Computed values

With r²SCAN, we obtain for neodymium oxyselenide (space group P-3m1) (remark: 4f levels left out) a calculated direct band gap of 3.10 eV.
Calculations on C₁₈H₃₂CdN₆O₆S₂ (space group P-1) with r2SCAN+rVV10 yield a DOS effective mass md* of the conduction band of 9.8 m0, a Nc at 300 K of 7.6e+20 per cm³, a CB1–CB2 separation of 0.88 eV, a hole effective mass mp* of 12 m0, a density of states effective mass of holes of 11 m0 and a NV (300 K) of 9.2e+20 per cm³.
Calculations on P6/mmm SrPd5(11-21) on I41/amd Sn(100) with r2SCAN+rVV10 yield a work of separation per unit area of 2.55 J m-2, a shortest nearest-neighbor distance across the interface of 2.57 Å and a ΔΦ (film relative to the substrate) of 0.32 eV.
Calculations on SrMg2MoN4 (space group Pmn21) with r²SCAN yield a formation energy per atom of -1.02 eV/atom.
With r2SCAN+rVV10 with HSE06 band edges, we obtain for potassium replacing barium in Ga₂BaSe₄ (space group Cccm) (remark: further charges may be stable) a number of unpaired electrons (q = 0) of 1 and a number of unpaired electrons (q = -1) of 0.00.
Calculations on a hydrogen interstitial in ZnCu₂GeSe₂S₂ (space group Pmn2₁) with HSE06 yield a trap level Et − Ev (−1/+1) of 0.92 eV and a trap depth Ec − Et (−1/+1) of 0.53 eV.
Calculations on oxygen replacing nitrogen in Ti₂Sr₅N₆ (space group C2/c) (at (0.06, 0.48, 0.38), Wyckoff 8f, defect E_form minimized over allowed chemical potentials) with r2SCAN with HSE06 band edges (remark: further charges may be stable) yield a charge-state +1 formation energy (EF at the VB maximum) of -1.13 eV and a charge-state 0 formation energy (EF at the VB maximum) of 1.08 eV.
Calculations on Zn₂Sr₂Sb₂O (space group P6₃/mmc) with r²SCAN yield a per-atom electron population of the occupied Zn(3d) states of 10, an occupied Zn 3d band centre relative to the VBM of -7.38 eV, a per-atom electron population of the occupied Sb(5s) states of 1.8, an occupied Sb 5s band centre relative to the VBM of -9.40 eV, a per-atom electron population of the occupied Sb(5p) states of 4.8 and an occupied Sb 5p band centre relative to the VBM of -2.28 eV.
With r²SCAN, we obtain for Co₂Mg₃Sm₄ (space group P2/m) a per-atom electron population of the occupied Sm(5d) states of 2.6, an EF-referenced center of mass of the occupied Sm 5d partial DOS of -1.50 eV, a per-atom electron population of the occupied Co(3d) states of 7.9 and an EF-referenced center of mass of the occupied Co 3d partial DOS of -1.93 eV.
Calculations on SrB₂SiO₆ (space group R-3) (lattice fixed to that of CaB₂SiO₆) with GGA-PBEsol yield a lowest Γ-point phonon frequency excluding acoustic modes (imaginary reported as negative) of 159.2 cm^-1.
With r²SCAN, we obtain for Al₁₃Mo₂ (space group P-1) a per-atom electron population of the occupied Mo(4d) states of 5.8, an EF-referenced center of mass of the occupied Mo 4d partial DOS of -2.11 eV, a per-atom electron population of the occupied Al(3p) states of 2.1 and an EF-referenced center of mass of the occupied Al 3p partial DOS of -4.21 eV.
With r2SCAN+rVV10, we obtain for amorphous (Ta₂O₅)₀.₅(Bi₂O₃)₀.₂₆(Nb₂O₅)₀.₂₄ (remark: a learned potential made the glass) a harmonic specific heat at 100 K of 0.139 J/(g K), a harmonic specific heat at 150 K of 0.198 J/(g K), a harmonic specific heat at 200 K of 0.243 J/(g K), a harmonic specific heat at 250 K of 0.277 J/(g K), a harmonic specific heat at 300 K of 0.302 J/(g K) and a harmonic specific heat at 400 K of 0.335 J/(g K).
With r2SCAN+rVV10, we obtain for SnGe₂Sb₂Te₆ (space group R3m) (at 2 gigapascals) a lowest Γ-point phonon frequency excluding acoustic modes (imaginary reported as negative) of 30.40 cm^-1.
Calculations on Pt₃NiTe₈ (space group C2/m) with r2SCAN+rVV10 yield an exfoliation energy normalised by in-plane area of 30.0 meV Å⁻², an exfoliation energy E_exf of 139 meV/atom and a single-layer ionization energy (IE) of 4.76 eV.
Calculations on manganese diiodide (space group P-3m1) with MS2 (remark: in its own antiferromagnetic order) yield a magnetization M of 0.00 Bohr magnetons per atom.
Calculations on ZnMg₃Y₆ (space group P2₁/m) with r²SCAN yield an Y 4d partial density of states at the Fermi level per eV per Y atom of 1.29 and a Zn 3d partial density of states at the Fermi level per eV per Zn atom of 0.021.
Calculations on LaEuRu4Si4 (space group P4/mmm) with r²SCAN yield an interband contribution to ε2 at 3 eV of 11 and an interband contribution to ε2 at 5 eV of 9.6.
Calculations on AgHSe (space group Aem2) with PET-OMat-S+D3(BJ) (machine-learned potential) yield a lowest Γ-point phonon frequency excluding acoustic modes (imaginary reported as negative) of 45.14 cm^-1.
With r2SCAN+rVV10, we obtain for Mg₄As₂O (space group I4/mmm) a magnetization M of 0.00 Bohr magnetons per atom.
With r²SCAN, we obtain for PdRh₂La₄ (space group I-42d) a small-sphere absorption in water over the 400–700 nm range of 14 μm²/μm³ and a small-sphere absorption in water over the 700–1350 nm range of 5.0 μm²/μm³.
Calculations on FeIrHfB₂ (space group I-4m2) with HSE06 yield a lowest Γ-point phonon frequency excluding acoustic modes (imaginary reported as negative) of 134.9 cm^-1.
Calculations on Li2AgAsS4 (space group I-42m) with PET-OMat-S (machine-learned potential) yield a lowest Γ-point phonon frequency excluding acoustic modes (imaginary reported as negative) of 52.72 cm^-1.
Calculations on AlMgSr (space group Pnma) with r²SCAN yield a bare Drude plasma energy of 2.99 eV, a lowest principal unscreened plasma frequency of 2.39 eV, a lowest bulk plasmon energy of 10.77 eV, a localized surface plasmon resonance quality factor −ε1/ε2 at 633 nm of 0.62, an αs (opaque sample) of 39 % and a light transmittance τv of a 10 nm layer of 30 %.
Calculations on HgMgS₂ (space group I-42d) with r2SCAN + SOC yield a valence-band spin splitting of 3 meV, a coefficient α of the SOC-induced valence-band spin splitting of 0.09 eV Å and a spin-orbit-induced spin splitting in the conduction band of 0.00 meV.
With HSE06, we obtain for ZrHf₃Se₈ (space group R-3m) a calculated single-layer band gap of 1.25 eV.
Calculations on orthorhombic MoP₂ (010) deposited on hexagonal AlN (11-20), fit 2 with r2SCAN+rVV10 yield a shortest nearest-neighbor distance across the interface of 1.71 Å and an interfacial dipole of 1.21 eV.
Calculations on a (100) slab of cobaltite (cobalt arsenic sulfide) (top layer AsS, then 2 Co, from the bulk band edges) with r²SCAN yield a surface ionization potential of 5.65 eV.
Calculations on Ni₂TaTi₃ (space group P4/mmm) with r²SCAN yield an intraband plasma frequency of 3.64 eV, a Fermi-surface rms average of vF of 2.68 ×10⁵ m/s, an interconnect figure of merit ρλ of 11.1 ×10⁻¹⁶ Ω m², a lowest plasma frequency ωp of 2.98 eV, an ωp,max of 3.93 eV and a ρλ product along the best axis of 9.54 ×10⁻¹⁶ Ω m².
With r2SCAN+rVV10, we obtain for WO₈P₂ (space group C2/m) a % change in a per 1% change in cell volume of 0.91, a percent change in lattice parameter b per 1% change in volume of 0.04 and a Δc/c0 in percent at a ΔV/V0 of 1% of 0.01.
With r²SCAN, we obtain for Au₂Sr₄BaO₈ (space group I4/mmm) (600 K) a frequency ω at which the normalized cumulative κL reaches 50% of 49 cm^-1 and a frequency ω at which the normalized cumulative κL reaches 90% of 241 cm^-1.
With HSE06, we obtain for C₁₄H₂₄LiP (space group P-1) a calculated direct band gap of 5.36 eV and a calculated band gap including spin-orbit coupling of 5.32 eV.
Calculations on Pnma MoGe2(101) on R3m GeTe(11-20) with r2SCAN+rVV10 yield a shortest nearest-neighbor distance across the interface of 2.52 Å.